Computed values

Crystal  Symmetry  Method  Result
Ge2SeTe  Pmc21  HSE06 + spin-orbit coupling  ratio of c-axis electrical conductivity to relaxation time at room temperature without doping 0.00091 ×10¹⁸ per Ω m s; ratio of c-axis electrical conductivity to relaxation time at 600 K without doping 0.10 ×10¹⁸ per Ω m s; ratio of c-axis electrical conductivity to relaxation time at 900 K without doping 0.66 ×10¹⁸ per Ω m s
Na3O4P  R3c  r²SCAN  K0 50 GPa